Within r²SCAN, Ag3BiO4 (P63/mmc) is found to have a net moment of 0.00 μB per formula unit. LiBa3Tb8Pd4O20 (P1) was studied in r²SCAN (remark: 4f moments left out; the magnetic order is undecided), where its net moment equals 1.00 μB per formula unit. Within HSEsol, Hg₅Te₄S (R3m) is found to have a net moment of 0.00 μB per formula unit. Within r²SCAN+rVV10, Ta₂CuS₄ (P3m1) is found to have a net moment of 0.00 μB per formula unit. CoGa2VTe6 (P3m1) was studied in HSE06+D3 (remark: the magnetic order is undecided), where its net moment equals 2.0 μB per formula unit. Mn₂ZnS₄ (Fd3̄m) was studied in r²SCAN, where its net moment equals 8.00 μB per formula unit. MgKAs (F4̄3m) was studied in r²SCAN, where its net moment equals 0.00 μB per formula unit. Within HSE06, BiI3-type FeCl₃ is found to have a net moment of 0.00 μB per formula unit. MnNi5Pt2 (Pbam) was studied in r²SCAN, where its net moment equals 8.37 μB per formula unit. Within r²SCAN, gupeiite (Fe₃Si) is found to have a net moment of 6.51 μB per formula unit. Within optB86b-vdW, Al2Te2S (Pmmn) is found to have a net moment of 0.00 μB per formula unit. Tc₃MnCu₃CaO₁₂ (R3̄) was studied in r²SCAN+U, where its net moment equals 3.0 μB per formula unit.